{"formula": "Cu2HfO4", "sg": "I41/a", "case": "temperature: 300", "xc": "Boltzmann equation in PET-OMat, on a structure that the potential relaxed and DFT didn't", "remark": "without scattering by spins", "lattice thermal conductivity κb at 300 K from BTE calculations with an ML potential [W/m·K]": 9.47, "κL along c at 300 K (MLIP-BTE) [W/m·K]": 7.32}